DFT results

crystal; space group; functional; result
LuCuSi; P6_3/mmc; r²SCAN; resistivity times mean free path along worst axis 45.7 ×10⁻¹⁶ Ω m²
LaCu3Si; I4mm; r²SCAN; resistivity times mean free path along worst axis 13.5 ×10⁻¹⁶ Ω m²
SrTcPH; P4/nmm; r²SCAN; resistivity times mean free path along worst axis 213 ×10⁻¹⁶ Ω m²
SrNiRh; Imma; r²SCAN; resistivity times mean free path along worst axis 28.7 ×10⁻¹⁶ Ω m²
Mn2Rh4Ir3; C2/m; r²SCAN; resistivity times mean free path along worst axis 16.6 ×10⁻¹⁶ Ω m²
Cr3FeNi12; P4/mmm; r²SCAN; "resistivity times mean free path along worst axis 14.3 ×10⁻¹⁶ Ω m²; spin polarisation of current 35 %"
Y8C3O; R-3m; r²SCAN+rVV10; resistivity times mean free path along worst axis 67.3 ×10⁻¹⁶ Ω m²
ordered BaAg2In1.5Ga0.5; P-4m2; r²SCAN; resistivity times mean free path along worst axis 30.8 ×10⁻¹⁶ Ω m²
Y3P2S; Immm; r²SCAN; resistivity times mean free path along worst axis 24.0 ×10⁻¹⁶ Ω m²
HfZr2NbO; P4/mmm; r²SCAN; resistivity times mean free path along worst axis 12.7 ×10⁻¹⁶ Ω m²
La5GaAl2; I4/mcm; r²SCAN; "resistivity times mean free path along worst axis 41.3 ×10⁻¹⁶ Ω m²; spin polarisation of current 11 %"
Pd7InS2; I4/mmm; r²SCAN; resistivity times mean free path along worst axis 22.3 ×10⁻¹⁶ Ω m²
GdRuCu; Imma; r²SCAN; "resistivity times mean free path along worst axis 20.0 ×10⁻¹⁶ Ω m²; spin polarisation of current 14 %"
LaCuGa3; I4mm; r²SCAN; resistivity times mean free path along worst axis 21.6 ×10⁻¹⁶ Ω m²
Ta4SiC2P; P-6m2; r²SCAN; resistivity times mean free path along worst axis 18.6 ×10⁻¹⁶ Ω m²
PtCu4Ag; P-1; r²SCAN; resistivity times mean free path along worst axis 10.9 ×10⁻¹⁶ Ω m²
Ca4Ag2Ge; R-3m; r²SCAN; resistivity times mean free path along worst axis 32.7 ×10⁻¹⁶ Ω m²
SrZn2Al5; Immm; r²SCAN; resistivity times mean free path along worst axis 37.8 ×10⁻¹⁶ Ω m²
Ta4Ir5Zn; P4/mmm; r²SCAN; resistivity times mean free path along worst axis 12.3 ×10⁻¹⁶ Ω m²
YInGaSn; Pmmm; r²SCAN; resistivity times mean free path along worst axis 15.9 ×10⁻¹⁶ Ω m²
TiMo; Cmmm; r²SCAN; "resistivity times mean free path along worst axis 13.5 ×10⁻¹⁶ Ω m²; spin polarisation of current 21 %"
ZnGa6Al; C2/m; r²SCAN; resistivity times mean free path along worst axis 12.3 ×10⁻¹⁶ Ω m²
HfCoC; P-62m; r²SCAN; resistivity times mean free path along worst axis 45.3 ×10⁻¹⁶ Ω m²
Sc2MgIr4Al; P4/mmm; r²SCAN; resistivity times mean free path along worst axis 13.3 ×10⁻¹⁶ Ω m²